Calculated properties

| compound | symmetry | system | theory | remark | result |
|---|---|---|---|---|---|
| α-Si3N4 | - | beryllium incorporated on the silicon sublattice, 6c (0.09, 0.83, 0.29) | r²SCAN with HSE06 band edges | further charges may be stable | zero-phonon line (ZPL) for electron capture at q = -1 4.28 eV; dFC (electron capture, initial charge state -1) 0.65 eV; average phonon energy ⟨ħω⟩ for electron trapping at a defect of charge -1 99 meV; lower bound on the electron–phonon coupling strength (Huang–Rhys S) for electron capture at defect charge -1 6.5; classical ΔEb for nonradiative electron capture at charge -1 5.11 eV; photoluminescence peak energy for radiative recombination of a conduction-band electron with the defect in charge state -1 3.64 eV |
| monoclinic Ag2TeS3 | Cc | chlorine incorporated on the sulfur sublattice, 4a (0.26, 0.46, 0.68) | r²SCAN with HSE06 band edges | - | zero-phonon line (ZPL) for electron capture at q = +1 1.19 eV; dFC (electron capture, initial charge state +1) 0.59 eV; average phonon energy ⟨ħω⟩ for electron trapping at a defect of charge +1 20 meV; lower bound on the electron–phonon coupling strength (Huang–Rhys S) for electron capture at defect charge +1 30.0; classical ΔEb for nonradiative electron capture at charge +1 0.15 eV; photoluminescence peak energy for radiative recombination of a conduction-band electron with the defect in charge state +1 0.59 eV |
| tetragonal ThNBr | P4/nmm | carbon incorporated on the nitrogen sublattice | r²SCAN+rVV10 with HSE06 band edges | further charges may be stable | zero-phonon line (ZPL) for electron capture at q = 0 2.25 eV; dFC (electron capture, initial charge state 0) 0.54 eV; average phonon energy ⟨ħω⟩ for electron trapping at a defect of charge 0 46 meV; lower bound on the electron–phonon coupling strength (Huang–Rhys S) for electron capture at defect charge 0 11.8; classical ΔEb for nonradiative electron capture at charge 0 1.35 eV; photoluminescence peak energy for radiative recombination of a conduction-band electron with the defect in charge state 0 1.71 eV |
| monoclinic CaAl2O4 | P21/m | oxygen monovacancy, Wyck. 2e, frac. coords [0.64, 0.25, 0.07] | r²SCAN with HSE06 band edges | further charges may be stable | E_ZPL (hole capture, initial charge +1) 3.59 eV; reorganisation energy λ for hole capture by a centre of charge +1 1.59 eV; average phonon energy for hole capture in charge state +1 73 meV; HR factor S, lower limit (h⁺ capture, charge state +1) 21.7; classical activation energy for non-radiative capture of a hole by the defect with charge +1 0.64 eV; luminescence peak if a centre of charge +1 captures a hole radiatively 2.01 eV |
| cubic Ga4SbAs3 | P-43m | oxygen incorporated on the antimony sublattice | r²SCAN+rVV10 with HSE06 band edges | - | E_ZPL (hole capture, initial charge -1) 0.46 eV; reorganisation energy λ for hole capture by a centre of charge -1 0.59 eV; average phonon energy for hole capture in charge state -1 16 meV; HR factor S, lower limit (h⁺ capture, charge state -1) 37.6; classical activation energy for non-radiative capture of a hole by the defect with charge -1 0.01 eV |
| rhombohedral Sr2O(CN2) | R-3m | oxygen antisite on the nitrogen site | r²SCAN with HSE06 band edges | - | E_ZPL (hole capture, initial charge -1) 2.68 eV; classical activation energy for non-radiative capture of a hole by the defect with charge -1 0.01 eV |
| triclinic Na4PbO4 | P-1 | aluminum incorporated on the lead sublattice | r²SCAN with HSE06 band edges | - | zero-phonon line (ZPL) for electron capture at q = 0 0.62 eV; dFC (electron capture, initial charge state 0) 0.75 eV; average phonon energy ⟨ħω⟩ for electron trapping at a defect of charge 0 51 meV; lower bound on the electron–phonon coupling strength (Huang–Rhys S) for electron capture at defect charge 0 14.6; classical ΔEb for nonradiative electron capture at charge 0 0.01 eV |
| orthorhombic CuAlSeS | I212121 | nitrogen incorporated on the sulfur sublattice | r²SCAN with HSE06 band edges | further charges may be stable | zero-phonon line (ZPL) for electron capture at q = 0 1.92 eV; dFC (electron capture, initial charge state 0) 0.15 eV; photoluminescence peak energy for radiative recombination of a conduction-band electron with the defect in charge state 0 1.78 eV; PL FWHM (300 K, electron capture, initial charge 0) 0.20 eV |
| WMoSe4 | P-6m2 | Mo vacancy | r²SCAN+rVV10 with HSE06 band edges | - | E_ZPL (hole capture, initial charge -2) 1.00 eV; reorganisation energy λ for hole capture by a centre of charge -2 0.07 eV; luminescence peak if a centre of charge -2 captures a hole radiatively 0.93 eV; full width at half maximum of the emission band at 300 K for hole capture at charge -2 0.14 eV |
| monoclinic Zn2Si2SbAs3 | C2 | oxygen incorporated on the arsenic sublattice, 4c (0.25, 0.27, 0.74) | r²SCAN with HSE06 band edges | - | zero-phonon line (ZPL) for electron capture at q = 0 0.84 eV; dFC (electron capture, initial charge state 0) 0.19 eV; average phonon energy ⟨ħω⟩ for electron trapping at a defect of charge 0 23 meV; lower bound on the electron–phonon coupling strength (Huang–Rhys S) for electron capture at defect charge 0 8.2; classical ΔEb for nonradiative electron capture at charge 0 0.57 eV; photoluminescence peak energy for radiative recombination of a conduction-band electron with the defect in charge state 0 0.65 eV |
| monoclinic Na2Te2O5 | C2/c | oxygen monovacancy, at (0.25, 0.25, 0.37), Wyckoff 8f | r²SCAN with HSE06 band edges | further charges may be stable | zero-phonon line (ZPL) for electron capture at q = +2 2.17 eV; classical ΔEb for nonradiative electron capture at charge +2 0.04 eV |
| rhombohedral CdIn4P4Se | R3m | phosphorus monovacancy, 3a (0, 0, 0.05) | r²SCAN+rVV10 with HSE06 band edges | further charges may be stable | zero-phonon line (ZPL) for electron capture at q = +3 0.83 eV; dFC (electron capture, initial charge state +3) 0.44 eV; average phonon energy ⟨ħω⟩ for electron trapping at a defect of charge +3 13 meV; lower bound on the electron–phonon coupling strength (Huang–Rhys S) for electron capture at defect charge +3 33.8; classical ΔEb for nonradiative electron capture at charge +3 0.09 eV; photoluminescence peak energy for radiative recombination of a conduction-band electron with the defect in charge state +3 0.39 eV |
| rhombohedral BaTiF6 | R-3m | gallium incorporated on the titanium sublattice | r²SCAN with HSE06 band edges | further charges may be stable | zero-phonon line (ZPL) for electron capture at q = 0 4.10 eV; dFC (electron capture, initial charge state 0) 2.47 eV; average phonon energy ⟨ħω⟩ for electron trapping at a defect of charge 0 50 meV; lower bound on the electron–phonon coupling strength (Huang–Rhys S) for electron capture at defect charge 0 49.1; classical ΔEb for nonradiative electron capture at charge 0 0.27 eV; photoluminescence peak energy for radiative recombination of a conduction-band electron with the defect in charge state 0 1.63 eV |
| brannerite-type ZnV2O6 | - | oxygen monovacancy, site multiplicity 4, Wyckoff letter i, coordinates 0.31, 0, 0.43 | r²SCAN with HSE06 band edges | further charges may be stable | E_ZPL (hole capture, initial charge +1) 2.25 eV; reorganisation energy λ for hole capture by a centre of charge +1 0.50 eV; average phonon energy for hole capture in charge state +1 91 meV; HR factor S, lower limit (h⁺ capture, charge state +1) 5.6; classical activation energy for non-radiative capture of a hole by the defect with charge +1 1.52 eV; luminescence peak if a centre of charge +1 captures a hole radiatively 1.75 eV |
| rhombohedral ZnSnF6 | R-3 | fluorine monovacancy | r²SCAN with HSE06 band edges | - | E_ZPL (hole capture, initial charge 0) 4.61 eV; reorganisation energy λ for hole capture by a centre of charge 0 2.08 eV; average phonon energy for hole capture in charge state 0 40 meV; HR factor S, lower limit (h⁺ capture, charge state 0) 51.7; classical activation energy for non-radiative capture of a hole by the defect with charge 0 0.77 eV; luminescence peak if a centre of charge 0 captures a hole radiatively 2.53 eV |
| rhombohedral Ba3W2O9 | R-3c | oxygen monovacancy, Wyck. 18e, frac. coords [0.85, 0, 0.25] | r²SCAN with HSE06 band edges | further charges may be stable | E_ZPL (hole capture, initial charge +1) 2.86 eV; reorganisation energy λ for hole capture by a centre of charge +1 1.46 eV; average phonon energy for hole capture in charge state +1 49 meV; HR factor S, lower limit (h⁺ capture, charge state +1) 29.8; luminescence peak if a centre of charge +1 captures a hole radiatively 1.40 eV |
| orthorhombic Cs3AsS4 | Pnma | arsenic antisite on the sulfur site, 8d site (0.17, 0.59, 0.96) | r²SCAN+rVV10 with HSE06 band edges | - | E_ZPL (hole capture, initial charge -1) 2.19 eV; reorganisation energy λ for hole capture by a centre of charge -1 0.48 eV; average phonon energy for hole capture in charge state -1 31 meV; HR factor S, lower limit (h⁺ capture, charge state -1) 15.9; classical activation energy for non-radiative capture of a hole by the defect with charge -1 1.49 eV; luminescence peak if a centre of charge -1 captures a hole radiatively 1.70 eV |
| tetragonal BaSm2PtO5 | P4/mbm | vanadium incorporated on the platinum sublattice | r²SCAN with HSE06 band edges | - | E_ZPL (hole capture, initial charge 0) 2.27 eV; reorganisation energy λ for hole capture by a centre of charge 0 0.80 eV; average phonon energy for hole capture in charge state 0 69 meV; HR factor S, lower limit (h⁺ capture, charge state 0) 11.6; classical activation energy for non-radiative capture of a hole by the defect with charge 0 0.68 eV; luminescence peak if a centre of charge 0 captures a hole radiatively 1.48 eV |
| orthorhombic Ti3O3N2 | Cmcm | interstitial titanium | r²SCAN with HSE06 band edges | further charges may be stable | E_ZPL (hole capture, initial charge +3) 1.85 eV; reorganisation energy λ for hole capture by a centre of charge +3 0.65 eV; average phonon energy for hole capture in charge state +3 66 meV; HR factor S, lower limit (h⁺ capture, charge state +3) 9.8; luminescence peak if a centre of charge +3 captures a hole radiatively 1.20 eV |
| BaNbSbO6 | P-31c | Sb vacancy | r²SCAN with HSE06 band edges | - | E_ZPL (hole capture, initial charge -1) 2.23 eV; reorganisation energy λ for hole capture by a centre of charge -1 1.12 eV; average phonon energy for hole capture in charge state -1 59 meV; HR factor S, lower limit (h⁺ capture, charge state -1) 18.8; classical activation energy for non-radiative capture of a hole by the defect with charge -1 0.28 eV; luminescence peak if a centre of charge -1 captures a hole radiatively 1.11 eV |
| orthorhombic SrBi2Nb2O9 | - | bismuth monovacancy | r²SCAN with HSE06 band edges | - | zero-phonon line (ZPL) for electron capture at q = +2 2.36 eV |
| theta-AlF3 | - | fluorine monovacancy, Wyckoff 8j, x = 0.12, y = 0.12, z = 0.09 | r²SCAN with HSE06 band edges | - | E_ZPL (hole capture, initial charge 0) 7.55 eV; reorganisation energy λ for hole capture by a centre of charge 0 2.52 eV; average phonon energy for hole capture in charge state 0 61 meV; HR factor S, lower limit (h⁺ capture, charge state 0) 41.2; classical activation energy for non-radiative capture of a hole by the defect with charge 0 2.51 eV; luminescence peak if a centre of charge 0 captures a hole radiatively 5.03 eV |
| Zn3Te2Se | Cc | F on Se's site | r²SCAN+rVV10 with HSE06 band edges | - | zero-phonon line (ZPL) for electron capture at q = 0 1.26 eV; average phonon energy ⟨ħω⟩ for electron trapping at a defect of charge 0 11 meV; classical ΔEb for nonradiative electron capture at charge 0 0.00 eV |
| triclinic CuTiPSe5 | P-1 | bromine incorporated on the selenium sublattice, site multiplicity 2, Wyckoff letter i, coordinates 0.06, 0.23, 0.53 | r²SCAN+rVV10 with HSE06 band edges | - | zero-phonon line (ZPL) for electron capture at q = +1 0.67 eV; dFC (electron capture, initial charge state +1) 0.20 eV; average phonon energy ⟨ħω⟩ for electron trapping at a defect of charge +1 24 meV; lower bound on the electron–phonon coupling strength (Huang–Rhys S) for electron capture at defect charge +1 8.4; classical ΔEb for nonradiative electron capture at charge +1 0.26 eV; photoluminescence peak energy for radiative recombination of a conduction-band electron with the defect in charge state +1 0.46 eV |